DFT results

Task: estimate the r2SCAN+U result for the Li interstitial (Li_i) in Ca2Nd2FeNb3O14 in No. 13 (remark: 4f moments left out).
Answer: Li–host binding energy for a single guest atom 1.05 eV, voltage on addition of one Li atom 1.05 V, partial atomic volume of a single added Li atom 7.3 Å^3 and net cell magnetic moment change ΔM for one added Li atom 1 μ_B